La4SbP2 (space group Cmcm) | r2SCAN+rVV10 | avg. Bader charge (La) 1.39 e | avg. Bader charge (Sb) -1.78 e | avg. Bader charge (P) -1.89 e
Li6Mn2O7 (space group P-1) | r2SCAN+U | distance to the convex hull 31 meV/atom | crystallographic density D<sub>x</sub> 3.39 g/cm3
Hf<sub>2</sub>VS<sub>3</sub>Se<sub>3</sub> (space group No. 156) | rVV10 | bulk modulus B<sub>0</sub> 39 GPa
Re(10-11) (P6<sub>3</sub>/mmc) deposited on SeO<sub>2</sub>(100) (P4<sub>2</sub>/mbc) | r2SCAN+rVV10 with HSE06 band edges (remark: this method failed a lab check: a barrier's change between two metals on one substrate) | Schottky barrier Φ<sub>n</sub> 1.98 eV | Schottky barrier Φ<sub>p</sub> 3.03 eV
Ni<sub>7</sub>Y<sub>3</sub>Ge<sub>4</sub> (space group No. 12) | r²SCAN | mean Y Bader volume 14.1 Å3 | mean Ni Bader volume 14.2 Å3 | mean Ge Bader volume 17.6 Å3
CuPdBaGe<sub>2</sub> (space group No. 119) | r²SCAN | crystallographic density D<sub>x</sub> 7.06 g/cm3
KCdP (space group P63/mmc) | GAM | C13 6.94 GPa | C33 31.79 GPa | C44 11.53 GPa | VRH Poisson's ratio 0.225 | aggregate compressional wave velocity V<sub>P</sub> 3.878 km/s | speed of sound (shear waves, polycrystal) 2.311 km/s
lanthanum zirconate pyrochlore, Co dopant on a Zr site | r2SCAN with HSE06 band edges (remark: further charges may be stable) | acceptor ionization energy (0/-) 2.08 eV | transition level ε(0/-) measured down from the CBM 3.52 eV | transition level ε(-/2-) measured from the VBM 2.82 eV | transition level ε(-/2-) measured down from the CBM 2.79 eV | transition level ε(2-/3-) measured from the VBM 4.80 eV | transition level ε(2-/3-) measured down from the CBM 0.80 eV
SrNiSi2 (space group R-3m) | r²SCAN | formation enthalpy -0.57 eV/atom
WO<sub>3</sub>(001) (P4/nmm)/SrMg<sub>2</sub>As<sub>2</sub>(0001) (P-3m1) heterostructure | r2SCAN+rVV10 with HSE06 band edges | band offset VBM(WO<sub>3</sub>) − VBM(SrMg<sub>2</sub>As<sub>2</sub>) -2.76 eV | band offset CBM(WO<sub>3</sub>) − CBM(SrMg<sub>2</sub>As<sub>2</sub>) -2.95 eV
Pt8Cu2Sn (space group C2/m) | r²SCAN | copper electric field gradient (V<sub>zz</sub>) -1.05 ×10²¹ V/m² | Cu quadrupolar asymmetry parameter η<sub>Q</sub> 0.84 | Cu quadrupolar coupling constant C<sub>Q</sub> (absolute value) 5.60 MHz | maximum copper nuclear quadrupole resonance (NQR) frequency 3.11 MHz | tin electric field gradient (V<sub>zz</sub>) 4.93 ×10²¹ V/m² | Sn quadrupolar asymmetry parameter η<sub>Q</sub> 0.75
Mg8Ga2Al (space group Immm) | r²SCAN | computed band gap 0.00 eV